Q: What does G0W0 from HSE06 give for huebnerite manganese tungstate (start: HSE06)?
A: The bandgap from single-shot GW on top of HSE06 is 3.98 eV, the minimum spin-conserving direct band gap (HSE06+G0W0) is 4.09 eV, the spin splitting of the conduction band edge (HSE06+G0W0) is 0.00 eV and the splitting between majority- and minority-spin valence band edges in HSE06-based G0W0 is 0.00 eV.